compound	symmetry	theory	highest AO figure of merit for longitudinal acoustic waves [10⁻¹⁵ s³/kg]	highest value of the Brillouin figure n⁷p²/(ρv) [10⁻⁹ m² s/kg]	dn_avg/dP [10⁻³ per GPa]	max. stress optical coefficient (SOC) [per TPa]
forsterite (magnesium orthosilicate)	Pnma	r²SCAN+rVV10	0.10	9.0	0.38	1.69
zinc-blende MgSe	F-43m	r²SCAN+rVV10	0.21	10.7	1.04	10.1